| compound | space group | case | theory | remark | result |
|---|---|---|---|---|---|
| Au3As | No. 59 | - | hybrid DFT (HSE06) | - | calculated band gap 0.00 eV |
| CsAgBr2 | P4/nmm | - | DFT (r2SCAN) | - | bulk modulus 18 GPa |
| Hf4C2BiSe | P-6m2 | - | DFT (r2SCAN) | - | plasma frequency 4.52 eV; rms Fermi velocity 6.96 ×10⁵ m/s; resistivity times mean free path 17.1 ×10⁻¹⁶ Ω m²; lowest plasma frequency 2.46 eV; highest plasma frequency 5.25 eV; resistivity times mean free path along best axis 12.5 ×10⁻¹⁶ Ω m² |
| Tl2U3SbO12 | No. 12 | - | r2SCAN+U | - | density 7.07 g/cm³ |
| RuCo2GeSi2 | No. 99 | - | hybrid DFT (HSE06) | - | net moment 0.33 μB per atom |
| Pd5B2(201) [C2/c] on a TeO3(10-11) [R-3c] substrate | - | - | r2SCAN+rVV10 | this method failed a lab check: work of separation | work of separation 3.63 J/m² |
| TiW5 | No. 123 | without spin polarization | DFT (r2SCAN) | - | volume 15.9 Å³ per atom |
| ordered HfS1.5Se0.5 | No. 6 | (100) in-plane biaxial strain of -2.25% | rVV10 | - | lowest optical phonon at the zone centre (negative if imaginary) 56.01 cm⁻¹ |
| Ba2PbUO6 | Fm-3m | - | hybrid DFT (HSE06) | - | electronic permittivity 4.85; refractive index 2.20; birefringence 0.000; reflectance below the gap 0.141; electronic polarisability 24.1 Å³ per formula unit |
| half-Heusler HoAuSn | - | - | DFT (r2SCAN) | - | distance to the next valence band 0.00 eV |
| Rb2TlTaS4 | I-4 | - | r2SCAN+rVV10 shifted to the HSE06 gap | - | calculated onset above band gap 0.23 eV; onset of direct absorption at 10 per μm 3.27 eV; direct absorption at 589 nm 0.00 per μm; efficiency of an ideal solar cell 0.5 μm thick by direct absorption 6.5 % |
| EuHg2In | No. 225 | - | DFT (r2SCAN) | - | wavelength (dip in reflectance) 410 nm; reflectance (dip in reflectance) 46 % |
| NiSc7Cl12 | R-3 | - | hybrid DFT (HSE06) | - | sizes of the largest moments within atomic spheres (Sc) 0.57 μB |
| PTeSe3 | No. 14 | - | r2SCAN+rVV10 | - | mean on site force constant (P) 276 N/m; mean on site force constant (Te) 88 N/m; mean on site force constant (Se) 113 N/m |
| Ag(111) in contact with V2C(110) | - | - | r2SCAN+rVV10 | - | work of separation 2.46 J/m²; work of adhesion (at most twice the metal's surface energy) 2.46 J/m²; contact angle 10 degrees; spacing 2.03 Å |
| Ba2Nb5O9(001) [P4/mmm] on a Bi(01-12) [R-3m] substrate | - | - | r2SCAN+rVV10 | - | work of separation 0.862 J/m²; shortest distance across 3.50 Å; contact potential -2.00 eV |